DFT results

Crystal & Symmetry & Functional & Result \\
\hline
C12H14AgF6N6P & C2/c, no. 15 & r2SCAN+rVV10 & electrons per atom (filled shells, N 2p) 3.3; band centre from the valence band top (filled shells, N 2p) -4.97 eV; electrons per atom (filled shells, H 1s) 0.7; band centre from the valence band top (filled shells, H 1s) -6.24 eV; electrons per atom (filled shells, F 2p) 5.6; band centre from the valence band top (filled shells, F 2p) -5.63 eV \\
Sn2Ag14Se9 & P-1, no. 2 & r2SCAN & electrons per atom (filled shells, Ag 4d) 9.8; band centre from the valence band top (filled shells, Ag 4d) -4.00 eV; electrons per atom (filled shells, Sn 5s) 1.8; band centre from the valence band top (filled shells, Sn 5s) -5.97 eV; electrons per atom (filled shells, Sn 5p) 1.9; electrons per atom (filled shells, Se 4p) 4.8 \\
In3Sr2 & Cmce, no. 64 & r2SCAN & electrons per atom (filled shells, In 5s) 1.3; band centre from the Fermi level (filled shells, In 5s) -5.31 eV; electrons per atom (filled shells, In 5p) 2.6; band centre from the Fermi level (filled shells, In 5p) -2.04 eV \\
CuCoCrO4 & P4122 & r2SCAN+U & electrons per atom (filled shells, O 2p) 5.0; band centre from the valence band top (filled shells, O 2p) -4.03 eV \\
K3Hg3S2O6Br5 & Pnma, no. 62 & r2SCAN & electrons per atom (filled shells, K 3p) 6.0; band centre from the valence band top (filled shells, K 3p) -12.16 eV; electrons per atom (filled shells, Hg 5d) 9.9; band centre from the valence band top (filled shells, Hg 5d) -5.97 eV; electrons per atom (filled shells, S 3p) 1.9; band centre from the valence band top (filled shells, S 3p) -6.67 eV \\
K2PbCl4F2 & C2/m & r2SCAN+rVV10 & electrons per atom (filled shells, K 3p) 6.0; band centre from the valence band top (filled shells, K 3p) -11.10 eV; electrons per atom (filled shells, Pb 6s) 1.1; band centre from the valence band top (filled shells, Pb 6s) -7.19 eV; electrons per atom (filled shells, Pb 6p) 1.0; band centre from the valence band top (filled shells, Pb 6p) -3.03 eV \\
Al12RhSc4 & Im-3m, no. 229 & r2SCAN & electrons per atom (filled shells, Sc 3d) 2.1; band centre from the Fermi level (filled shells, Sc 3d) -1.95 eV; electrons per atom (filled shells, Rh 4d) 8.6; band centre from the Fermi level (filled shells, Rh 4d) -3.42 eV; electrons per atom (filled shells, Al 3p) 2.2; band centre from the Fermi level (filled shells, Al 3p) -3.49 eV \\
Sn4Au3AgSr2 & P-4m2, no. 115 & r2SCAN & electrons per atom (filled shells, Sn 5p) 3.2; band centre from the Fermi level (filled shells, Sn 5p) -2.86 eV \\
In5Pt3Ca2 & Cmc21, no. 36 & r2SCAN & electrons per atom (filled shells, Pt 5d) 9.1; band centre from the Fermi level (filled shells, Pt 5d) -3.28 eV; electrons per atom (filled shells, In 5s) 1.2; band centre from the Fermi level (filled shells, In 5s) -5.75 eV; electrons per atom (filled shells, In 5p) 2.2; band centre from the Fermi level (filled shells, In 5p) -3.15 eV \\
In3Y2Ge & Pmm2, no. 25 & r2SCAN & electrons per atom (filled shells, Y 4d) 2.1; band centre from the Fermi level (filled shells, Y 4d) -2.06 eV; electrons per atom (filled shells, In 5s) 1.0; band centre from the Fermi level (filled shells, In 5s) -6.61 eV; electrons per atom (filled shells, In 5p) 2.2; band centre from the Fermi level (filled shells, In 5p) -3.19 eV \\
Mn2MgSb4O12 & P1, no. 1 & r2SCAN+U & electrons per atom (filled shells, O 2p) 5.1; band centre from the valence band top (filled shells, O 2p) -3.95 eV \\
C10H12Co2N2O10 & P21/c, no. 14 & r2SCAN+rVV10 & electrons per atom (filled shells, C 2p) 2.3; band centre from the valence band top (filled shells, C 2p) -6.46 eV; electrons per atom (filled shells, O 2p) 4.8; band centre from the valence band top (filled shells, O 2p) -4.96 eV \\
AcCeN2I & P21/m, no. 11 & r2SCAN+rVV10 & electrons per atom (filled shells, Ac 5f) 0.4; band centre from the valence band top (filled shells, Ac 5f) -1.96 eV; electrons per atom (filled shells, N 2p) 3.7; band centre from the valence band top (filled shells, N 2p) -1.35 eV; electrons per atom (filled shells, I 5p) 5.2; band centre from the valence band top (filled shells, I 5p) -3.19 eV \\
C13H14ClNO7S & P-1, no. 2 & r2SCAN+rVV10 & electrons per atom (filled shells, C 2p) 2.6; band centre from the valence band top (filled shells, C 2p) -4.76 eV; electrons per atom (filled shells, H 1s) 0.7; band centre from the valence band top (filled shells, H 1s) -5.04 eV; electrons per atom (filled shells, O 2p) 4.5; band centre from the valence band top (filled shells, O 2p) -3.52 eV \\
LaAg4Al & Cmmm & r2SCAN & electrons per atom (filled shells, La 5d) 2.3; band centre from the Fermi level (filled shells, La 5d) -2.10 eV; electrons per atom (filled shells, La 4f) 0.1; band centre from the Fermi level (filled shells, La 4f) -2.27 eV; electrons per atom (filled shells, Ag 4d) 9.8; band centre from the Fermi level (filled shells, Ag 4d) -5.11 eV \\
Sc2CrGaC & P4/mmm & r2SCAN & electrons per atom (filled shells, Ga 4p) 2.7; band centre from the Fermi level (filled shells, Ga 4p) -1.88 eV; electrons per atom (filled shells, C 2p) 3.5; band centre from the Fermi level (filled shells, C 2p) -2.99 eV \\
CuMg7 & P-6m2, no. 187 & r2SCAN & electrons per atom (filled shells, Cu 3d) 9.9; band centre from the Fermi level (filled shells, Cu 3d) -2.84 eV \\
ScHfFe2 & Fm-3m & r2SCAN & electrons per atom (filled shells, Sc 3d) 2.0; band centre from the Fermi level (filled shells, Sc 3d) -1.78 eV; electrons per atom (filled shells, Hf 5d) 3.3; band centre from the Fermi level (filled shells, Hf 5d) -1.90 eV; electrons per atom (filled shells, Fe 3d) 6.9; band centre from the Fermi level (filled shells, Fe 3d) -1.76 eV \\
C10H12CdN4O4 & P-1, no. 2 & r2SCAN+rVV10 & electrons per atom (filled shells, N 2p) 3.4; band centre from the valence band top (filled shells, N 2p) -5.16 eV; electrons per atom (filled shells, H 1s) 0.6; band centre from the valence band top (filled shells, H 1s) -5.79 eV \\
K2Ag2TeO6 & C2/m & r2SCAN & electrons per atom (filled shells, K 3p) 6.0; band centre from the valence band top (filled shells, K 3p) -12.56 eV; electrons per atom (filled shells, Ag 4d) 9.5; band centre from the valence band top (filled shells, Ag 4d) -3.04 eV; electrons per atom (filled shells, Te 5s) 0.7; band centre from the valence band top (filled shells, Te 5s) -9.61 eV \\
PtNi2La & R-3m, no. 166 & r2SCAN & electrons per atom (filled shells, La 5d) 2.4; band centre from the Fermi level (filled shells, La 5d) -2.99 eV; electrons per atom (filled shells, La 4f) 0.3; band centre from the Fermi level (filled shells, La 4f) -2.10 eV; electrons per atom (filled shells, Ni 3d) 8.8; band centre from the Fermi level (filled shells, Ni 3d) -1.74 eV \\
Sn2ZnBa8 & C2/m, no. 12 & r2SCAN & electrons per atom (filled shells, Sn 5p) 4.4; band centre from the Fermi level (filled shells, Sn 5p) -1.42 eV \\
Zn2AuBaP & I4mm, no. 107 & r2SCAN & electrons per atom (filled shells, P 3p) 4.7; band centre from the Fermi level (filled shells, P 3p) -3.13 eV \\
Mo2GaCsO8 & P-3m1, no. 164 & r2SCAN & electrons per atom (filled shells, Cs 5p) 6.0; band centre from the valence band top (filled shells, Cs 5p) -5.41 eV; electrons per atom (filled shells, Ga 4s) 0.4; band centre from the valence band top (filled shells, Ga 4s) -6.25 eV; electrons per atom (filled shells, Ga 4p) 0.7; band centre from the valence band top (filled shells, Ga 4p) -4.23 eV \\